First-principles data

1. lithium lead hafnium fluoride Li2PbHfF8 (I-4, #82), gap: HSE06, wavelength: 589, thickness: 500: r2SCAN with spin-orbit coupling, by independent particles and with the shift to HSE06's gap, at long wavelengths independent-particle refractive index with SOC in the long-wavelength limit 1.617, long-wavelength birefringence in the independent-particle approximation with spin-orbit coupling 0.013